Computed values

1. LaAu3Ga2 (space group C2/m): DFT (r2SCAN) unscreened Drude plasma frequency ħω_p 4.05 eV, minimum unscreened ħω_p over polarizations 3.26 eV, position of the lowest plasmon resonance 11.68 eV, localised surface plasmon Q factor (−ε1/ε2) for 633 nm light 0.58, fraction of incident sunlight absorbed by an opaque specimen 36 %, light transmittance τv of a 10 nm layer 33 %